Task: estimate the DFT-r2SCAN result for CuNi2Ti3 (space group No. 65).
Answer: conventional cell volume 164.8 Å³ and number of formula units Z 2

Task: estimate the DFT-r2SCAN result for Cu2SiTe3 (space group C2).
Answer: conventional cell volume (24 atoms) 624.0 Å³ and volume per atom 26.00 Å³

Q: What does r2SCAN+rVV10 give for Ag4Au5Pd (space group No. 10)?
A: The conventional cell volume (Z = 1) is 167.8 Å³.

Task: estimate the HISS result for Cu4IrNi3 (space group No. 35) (remark: doubtful).
Answer: conventional cell volume (Z = 2) 196.7 Å³

Q: What does PET-MAD-S 1.6 (machine-learned potential) give for CuZr (space group No. 8)?
A: The conventional cell volume (16 atoms) is 279.2 Å³ and the volume per atom is 17.45 Å³.

Task: estimate the SevenNet-l3i5 (machine-learned potential) result for BrHMnO (space group No. 36).
Answer: conventional cell volume 259.1 Å³, number of formula units Z 4 and volume per atom 16.19 Å³

Q: What does SevenNet-l3i5+D3(BJ) (machine-learned potential) give for lead titanate (PbTiO3) (space group No. 160)?
A: The conventional cell volume (hexagonal axes) is 188.8 Å³ and the number of atoms in the cell is 15.

Q: What does r2SCAN+rVV10 give for PtSc2Sn (space group No. 225)?
A: The conventional cell volume is 317.3 Å³ and the number of atoms in the cell is 16.

Q: What does vdW-DF-C09 give for BrClCu2 (space group No. 156)?
A: The conventional cell volume is 250.3 Å³, the number of formula units Z is 3 and the volume per atom is 20.85 Å³.

Task: estimate the DFT-r2SCAN result for Mn2Fe3Ga3 (space group C2/m).
Answer: conventional cell volume 210.4 Å³, number of formula units Z 2 and volume per atom 13.15 Å³

Task: estimate the r2SCANh result for delafossite copper aluminum oxide (space group No. 166).
Answer: conventional cell volume (hexagonal axes, Z = 3) 118.1 Å³

Task: estimate the DFT-PBEsol result for Co2Rh3Ru3 (space group No. 25).
Answer: conventional cell volume 101.5 Å³, number of atoms in the cell 8 and volume per atom 12.69 Å³

Q: What does DFT-HSE06 give for F6In2MoNa (space group No. 225)?
A: The conventional cell volume (40 atoms) is 657.4 Å³ and the volume per atom is 16.43 Å³.

Task: estimate the PET-MAD-S 1.6 (machine-learned potential) result for BaCl4Sr (space group No. 123).
Answer: conventional cell volume 183.9 Å³ and number of formula units Z 1

Task: estimate the DFT-r2SCAN result for CdMgS2 (space group No. 216).
Answer: conventional cell volume 1537 Å³ and number of formula units Z 16

Q: What does PET-OMat-S (machine-learned potential) give for Al2CoNi5 (space group No. 139)?
A: The conventional cell volume is 180.2 Å³ and the number of formula units Z is 2.